ScNi6Ge4 (P-6m2) | r2SCAN meta-GGA | absorption cross section per particle volume (C_abs/V) for a small sphere immersed in water, 400 to 700 nm: 15 μm²/μm³ | absorption cross section per particle volume (C_abs/V) for a small sphere immersed in water, 700 to 1350 nm: 5.3 μm²/μm³
AuBr4Tl (C2/m), (010)-plane biaxial strain: -1.5% | HSE06 hybrid DFT | calculated band gap: 1.34 eV
1T-tantalum disulfide, (0001)-plane biaxial strain: +1.2% | HSE06+D3(BJ) | lowest zone-center optical phonon frequency (negative if imaginary): 234.5 cm⁻¹
cubic ZrO2(111) with a SnS2(0001) overlayer, fit 2 | r2SCAN+rVV10 | interfacial work of separation: 0.290 J/m^2 | minimum interfacial distance: 3.00 Å | interfacial dipole: -0.00832 eV